{"formula": "NiGa2S4", "sg": "P-3m1", "xc": "r²SCAN+rVV10", "volume of the conventional unit cell [Å³]": 135.9, "number of formula units Z": 1}
{"formula": "boron monoxide (BO)", "sg": "Immm", "xc": "DFT-r2SCAN", "volume of the conventional unit cell [Å³]": 96.16, "number of formula units Z": 4}
{"formula": "AlSr3Sb3", "sg": "Pnma", "xc": "r²SCAN+rVV10", "volume of the conventional unit cell [Å³]": 932.1, "number of formula units Z": 4}
{"formula": "AlGaInP3", "sg": "Imm2", "xc": "PET-OMAD-S+D3(BJ) (machine-learned potential)", "volume of the conventional unit cell (Z = 2) [Å³]": 255.6}
{"formula": "cadmium carbodiimide (CdCN2)", "sg": "R-3m", "xc": "DFT-HSE06", "volume of the conventional unit cell (hexagonal axes) [Å³]": 161.0, "number of atoms in the cell": 12}
{"formula": "NbZrSi2", "sg": "Pm", "xc": "DFT-PBEsol", "volume of the conventional unit cell (Z = 4) [Å³]": 258.6}
{"formula": "vanadium trioxide (V2O3)", "sg": "Immm", "xc": "DFT-HSE06", "volume of the conventional unit cell (10 atoms) [Å³]": 96.63, "volume per atom [Å³]": 9.663}
{"formula": "cubic cadmium(II) selenide", "sg": "F-43m", "xc": "LAK", "volume of the conventional unit cell (8 atoms) [Å³]": 243.6}
{"formula": "AgZn2AlTe4", "sg": "I-42m", "xc": "DFT-r2SCAN", "volume of the conventional unit cell (Z = 2) [Å³]": 474.6, "volume per atom [Å³]": 29.66}
{"formula": "rock-salt GeS", "sg": "Fm-3m", "xc": "SevenNet-l3i5 (machine-learned potential)", "volume of the conventional unit cell [Å³]": 162.0, "number of atoms in the cell": 8, "volume per atom [Å³]": 20.25}
{"formula": "SnCdTlKSe4", "sg": "I222", "xc": "PET-OMat-S (machine-learned potential)", "volume of the conventional unit cell [Å³]": 480.6, "number of formula units Z": 2}
{"formula": "Ni6Pt3Cu5", "sg": "Cm", "xc": "DFT-r2SCAN", "remark": "doubtful", "volume of the conventional unit cell [Å³]": 337.3, "number of atoms in the cell": 28, "volume per atom [Å³]": 12.05}